With DFT-PBEsol, we obtain for MnCoNi2 (space group Pmmm) a calculated VBM–CBM gap of 0.00 eV.
With DFT-HSE06, we obtain for Sr2AlO3H (space group I4mm) (+3% biaxial strain in the (110) plane) a calculated smallest valence-to-conduction band gap at the same k-point of 5.683 eV.